When a-Nb–Ti–W–Si–O (13.2 at.% Nb, 11.4 at.% Ti, 3.3 at.% W, 2.1 at.% Si and 70 at.% O) is calculated with r2SCAN+rVV10 (remark: a learned potential made the glass; this method failed its lab check; its conductivities tend to be low), the Allen–Feldman thermal conductivity κ_AF at 300 K is 0.769 W m-1 K-1 and the α(300 K) is 0.355 mm²/s.